DFT results

| crystal | space group | theory | remark | result |
|---|---|---|---|---|
| BaPd12Si6 | R-3m, No. 166 | r²SCAN | - | convex hull distance ΔE_hull 10 meV atom⁻¹; cohesion energy 4.86 eV per atom; electronic density of states at the Fermi level N(E_F) 0.46 per eV per atom; bare electronic specific heat coefficient γ 20.7 mJ/(mol K²); density 8.43 g/cm^3 |
| TaAu8 | I4/mmm, No. 139 | r²SCAN | - | convex hull distance ΔE_hull 78 meV atom⁻¹; cohesion energy 3.88 eV per atom; electronic density of states at the Fermi level N(E_F) 0.39 per eV per atom; bare electronic specific heat coefficient γ 8.28 mJ/(mol K²); density 18.23 g/cm^3; formation energy with SOC 0.036 eV per atom |
| YAlC | Cmcm, No. 63 | r2SCAN+rVV10 | - | heat capacity at 50 K and constant volume 7.2 J/(mol K); heat capacity at 100 K and constant volume 25.2 J/(mol K); heat capacity at 200 K and constant volume 48.9 J/(mol K); heat capacity at 298 K and constant volume 60.0 J/(mol K); heat capacity at 600 K and constant volume 70.5 J/(mol K); heat capacity at 1000 K and constant volume 73.2 J/(mol K) |
| YRhIrSi2 | I-4m2, No. 119 | r²SCAN | - | convex hull distance ΔE_hull 0.0 meV atom⁻¹; cohesion energy 6.39 eV per atom; electronic density of states at the Fermi level N(E_F) 0.39 per eV per atom; bare electronic specific heat coefficient γ 4.55 mJ/(mol K²); density 8.96 g/cm^3; formation energy with SOC -1.182 eV per atom |
| TmPt2Sn | P63/mmc, No. 194 | r²SCAN | 4f levels left out | convex hull distance ΔE_hull 0.0 meV atom⁻¹; electronic density of states at the Fermi level N(E_F) 0.41 per eV per atom; bare electronic specific heat coefficient γ 3.92 mJ/(mol K²); density 14.32 g/cm^3; formation energy with SOC -1.082 eV per atom |
| Mg5Ir3 | Cmmm | r²SCAN | - | convex hull distance ΔE_hull 70 meV atom⁻¹; cohesion energy 4.05 eV per atom; electronic density of states at the Fermi level N(E_F) 0.25 per eV per atom; bare electronic specific heat coefficient γ 4.80 mJ/(mol K²); density 9.28 g/cm^3; formation energy with SOC -0.281 eV per atom |
| Mg2YFe2 | I4/mmm, No. 139 | PBEsol+DMFT | - | γ_el 131.80 mJ/(mol K²) |
| LaMg9Ag2 | I41/amd, No. 141 | r²SCAN | - | convex hull distance ΔE_hull 0.0 meV atom⁻¹; cohesion energy 2.24 eV per atom; electronic density of states at the Fermi level N(E_F) 0.41 per eV per atom; bare electronic specific heat coefficient γ 11.6 mJ/(mol K²); density 3.50 g/cm^3 |
| TiVInC | P63mc, No. 186 | PBEsol+DMFT | - | γ_el 7.384 mJ/(mol K²) |
| MnCo4 | I4/m | PBEsol+DMFT | - | γ_el 51.85 mJ/(mol K²) |
| Ag3MnBr2F6 | C2/m, No. 12 | r2SCAN+U | - | convex hull distance ΔE_hull 9 meV atom⁻¹; electronic density of states at the Fermi level N(E_F) 0.46 per eV per atom; bare electronic specific heat coefficient γ 13.1 mJ/(mol K²); density 5.41 g/cm^3 |
| RbAuSb | Imma, No. 74 | r2SCAN+rVV10 | - | convex hull distance ΔE_hull 35 meV atom⁻¹; cohesion energy 2.92 eV per atom; electronic density of states at the Fermi level N(E_F) 0.06 per eV per atom; bare electronic specific heat coefficient γ 0.42 mJ/(mol K²); density 6.94 g/cm^3; formation energy with SOC -0.429 eV per atom |